{"compound": "RuZrLi4O6", "space_group": "C2", "method": "r2SCAN shifted to the HSE06 gap", "n(0)": 2.11, "optical dielectric constant": 4.46, "real part of the complex refractive index at 589 nm": 2.32, "long-wavelength birefringence": 0.168, "Δn at 589 nm": 0.493, "lowest photon energy with direct absorption coefficient α_dir ≥ 1 μm⁻¹ [eV]": 1.95}
{"compound": "AuRbBr4", "space_group": "P21/c", "system": "V_Au", "method": "HSE06 hybrid DFT", "(1+/0) CTL above the VBM [eV]": 1.68, "donor ionization energy (1+/0) [eV]": 0.76, "acceptor ionization energy (0/1-) [eV]": 1.78, "(0/1-) CTL below the CBM [eV]": 0.66}